| crystal | symmetry | theory | mean net atomic charge of C from Bader analysis [e] | mean net atomic charge of H from Bader analysis [e] | mean net atomic charge of O from Bader analysis [e] | mean net atomic charge of N from Bader analysis [e] | mean net atomic charge of Br from Bader analysis [e] |
|---|---|---|---|---|---|---|---|
| C7H4ONBr | P2_1 | r2SCAN+rVV10 | 0.14 | 0.11 | -0.79 | -0.58 | -0.07 |